Simulation summary

zinc blende Si0.5Ge0.5 | r2SCAN | unit cell dimension a 5.544 Å | theoretical density 3.926 g/cm^3 | ⟨dNN⟩ 2.401 Å | shortest bond length from Ge to its first coordination sphere 2.401 Å | first-shell Ge bond distance (max.) 2.401 Å